DFT results

1. tetragonal GePoO4 [I4_1/a, tetragonal]: DFT (r2SCAN) total magnetic moment per atom 0.0 Bohr magnetons per atom
2. Nb3C2 [R-3m]: DFT (r2SCAN) total magnetic moment per atom 0.0 Bohr magnetons per atom
3. trigonal CuMn2O6 (copper manganese oxide) [P-31m, trigonal]: r²SCAN+U total magnetic moment per atom 0.3 Bohr magnetons per atom
4. tetragonal intermetallic Ti2TaMn3 [P4/mmm, tetragonal]: DFT (r2SCAN) total magnetic moment per atom 0.3 Bohr magnetons per atom
5. monoclinic Na2NiCl5 (sodium nickel chloride) [P2_1/m, monoclinic]: r²SCAN+U+rVV10 total magnetic moment per atom 0.0 Bohr magnetons per atom
6. ZnCr2O4 [Fd-3m]: DFT (PBEsol) (remark: in its own antiferromagnetic order) total magnetic moment per atom 0.0 Bohr magnetons per atom
7. AlB2-type manganese diboride, +1.12% [0001]/[11-20] shear strain: hybrid DFT (HSE06) total magnetic moment per atom 0.0 Bohr magnetons per atom; vs observed: unstrained MnB2 (AlB2 type, P6/mmm): saturation moment per atom 0.0833 μB (bulk magnetic measurements)
8. rhombohedral ordered Sb2Te1.5Se1.5 [R3m, rhombohedral]: optB86b-vdW total magnetic moment per atom 0.0 Bohr magnetons per atom
9. tetragonal Li13Cr3Mn2Si10HF10 [P4/mmm, tetragonal]: DFT (r2SCAN) total magnetic moment per atom 0.0 Bohr magnetons per atom
10. (110)-oriented tetragonal NiAsO4 surface [I4_1md, tetragonal], film thickness 13.2 Å: DFT (r2SCAN) total magnetic moment per atom 0.2 Bohr magnetons per atom
11. tetragonal intermetallic Ir2FeAl [P4/mmm, tetragonal]: DFT (r2SCAN) total magnetic moment per atom 1.1 Bohr magnetons per atom
12. trigonal ordered NbSe1.5S0.5 [P3m1, trigonal]: r²SCAN+rVV10 total magnetic moment per atom 0.3 Bohr magnetons per atom
13. monoclinic Ag3PdGaO4 (silver palladium gallium oxide) [P2_1/m, monoclinic]: DFT (r2SCAN) total magnetic moment per atom 0.0 Bohr magnetons per atom
14. cubic intermetallic Mn2RhIn [F-43m, cubic]: r²SCAN+rVV10 (remark: not the ground state) total magnetic moment per atom 2.0 Bohr magnetons per atom
15. tetragonal intermetallic Ti2TaZn2 [I4/mmm, tetragonal]: DFT (r2SCAN) total magnetic moment per atom 0.0 Bohr magnetons per atom
16. LiNbO3-type FeInO3 [R3c, rhombohedral]: r²SCAN+U total magnetic moment per atom 0.0 Bohr magnetons per atom
17. tetragonal TlHoTe4 (thallium holmium telluride) [P4/nbm, tetragonal]: DFT (r2SCAN) (remark: 4f moments left out) total magnetic moment per atom 0.0 Bohr magnetons per atom
18. tetragonal intermetallic Pt2Cd [I4_1/amd, tetragonal]: DFT (r2SCAN) total magnetic moment per atom 0.0 Bohr magnetons per atom
19. TaGe2 [P6222]: DFT (PBEsol) total magnetic moment per atom 0.0 Bohr magnetons per atom
20. monoclinic CsZnTiCl6 (cesium zinc titanium chloride) [C2, monoclinic]: r²SCAN+U+rVV10 total magnetic moment per atom 0.0 Bohr magnetons per atom
21. rhombohedral Fe5IrSi2 (iron iridium silicide) [R3m, rhombohedral]: DFT (r2SCAN) total magnetic moment per atom 1.5 Bohr magnetons per atom
22. cubic ReSbO6 [Fm-3m, cubic]: DFT (r2SCAN) total magnetic moment per atom 0.0 Bohr magnetons per atom
23. hexagonal K5Np3O12 (potassium neptunium oxide) [P-62m, hexagonal]: r²SCAN+U total magnetic moment per atom 0.0 Bohr magnetons per atom
24. monoclinic Rb2GaPuBr6 (rubidium gallium plutonium bromide) [P2_1/c, monoclinic]: r²SCAN+U total magnetic moment per atom 0.0 Bohr magnetons per atom